With DFT (LDA), we obtain for Br6PbSrTl2 (R3) a unit-cell volume (hexagonal axes, Z = 3) of 1065 Å³. With DFT-PBEsol, we obtain for Cu3GeZn2 (R-3m) a unit cell volume (hexagonal axes) of 238.6 Å³ and a number of atoms in the cell of 18. Calculations on wurtzite mercury telluride (P63mc) with revPBE+D3 yield a cell volume V (4 atoms) of 140.6 Å³ and a volume per atom of 35.16 Å³. With PET-OMat-S (machine-learned potential), we obtain for sodium antimony disulfide (C2/m) a unit cell volume of 186.4 Å³, a number of atoms in the cell of 8 and a volume per atom of 23.30 Å³. With DFT-HSE06, we obtain for scandium aluminate (P21/m) a cell volume of 118.2 Å³ and a number of formula units Z of 2. Calculations on Ir3Si2 (P-3m1) with DFT-r2SCAN yield a unit cell volume of 70.88 Å³ and a number of formula units Z of 1. Calculations on Ge5HfN8 (I-4) with MS-PBEl yield a conventional cell volume of 337.1 Å³, a number of formula units Z of 2 and a volume per atom of 12.04 Å³. With PET-MAD-S 1.6 (machine-learned potential), we obtain for ScAl6GaAs8 (P3m1) a unit cell volume (16 atoms) of 377.5 Å³. With r²SCAN+rVV10, we obtain for O6PdPtSe2 (P-1) a volume of the conventional unit cell (Z = 1) of 149.0 Å³ and a volume per atom of 14.90 Å³. With r²SCAN+rVV10, we obtain for BiI6K2Rb (R3) a unit cell volume (hexagonal axes) of 1441 Å³ and a number of formula units Z of 3. With DFT-PBE, we obtain for AlMoTi2 (Fm-3m) a conventional cell volume of 256.5 Å³ and a number of atoms in the cell of 16. Calculations on LaYTa2O8 (P2) with DFT-HSE06 yield a volume of the conventional unit cell (12 atoms) of 156.3 Å³. Calculations on AsCuO4Zn (R3) with r²SCAN+U yield a cell volume (hexagonal axes) of 1721 Å³ and a number of formula units Z of 18. Calculations on TiNb2Mo3 (Cmmm) with DFT-PBEsol yield a unit-cell volume of 191.4 Å³ and a number of atoms in the cell of 12. Calculations on CuHgNaSe4Sn (I-4) with r²SCAN+rVV10 yield a unit cell volume (16 atoms) of 430.8 Å³. With DFT-r2SCAN, we obtain for As2PtY2 (Ibam) a conventional cell volume of 455.2 Å³ and a number of atoms in the cell of 20. Calculations on ordered EuCo2As0.5P1.5 (Amm2) with DFT-PBEsol yield a volume of the unit cell of 290.5 Å³ and a number of atoms in the cell of 20. Calculations on CaInLaZn (F-43m) with MS-PBEl yield a cell volume V (Z = 4) of 452.2 Å³. With DFT-r2SCAN, we obtain for TiV3O (P4/nmm) a unit cell volume of 118.7 Å³ and a number of formula units Z of 2. With r²SCAN+rVV10, we obtain for Ge3O6S (Cmcm) a unit-cell volume of 573.6 Å³ and a number of atoms in the cell of 40. With SevenNet-0 (machine-learned potential), we obtain for S2Sc3 (R-3c) a unit cell volume (hexagonal axes) of 608.0 Å³ and a number of atoms in the cell of 30. Calculations on MgPd2Zn (Fm-3m) with DFT (LDA) yield a unit-cell volume of 224.4 Å³ and a number of atoms in the cell of 16. With DFT-HSE06, we obtain for B11 TiAg (P4/nmm) a unit cell volume (4 atoms) of 69.16 Å³. Calculations on Mo2N3W (P63/mmc) with DFT-PBE yield a unit cell volume of 121.0 Å³, a number of atoms in the cell of 12 and a volume per atom of 10.08 Å³. Calculations on COsTa (P3) with DFT-r2SCAN yield a volume of the unit cell (36 atoms) of 446.4 Å³. With DFT-PBEsol, we obtain for AcAs2Li3 (C2/m) a volume of the conventional unit cell (Z = 2) of 238.5 Å³. With DFT-r2SCAN, we obtain for Hg3SeTe2 (P3m1) a cell volume of 200.9 Å³ and a number of formula units Z of 1. With r²SCAN+rVV10, we obtain for BeLa2Sb4 (P-4m2) a volume of the unit cell (7 atoms) of 190.3 Å³. Calculations on Au3Ti (P4/mmm) with DFT-PBEsol yield a unit cell volume of 66.51 Å³, a number of atoms in the cell of 4 and a volume per atom of 16.63 Å³. Calculations on Co2Mn2Na3P4 (I4mm) with DFT-r2SCAN yield a volume of the conventional unit cell of 357.5 Å³, a number of atoms in the cell of 22 and a volume per atom of 16.25 Å³. Calculations on vanadium digermanide (Pnma) with MACE-MPA-0 (machine-learned potential) yield a volume of the unit cell of 183.1 Å³ and a number of atoms in the cell of 12. With DFT-r2SCAN, we obtain for HfPtSi (Pnma) a volume of the unit cell (Z = 4) of 191.5 Å³.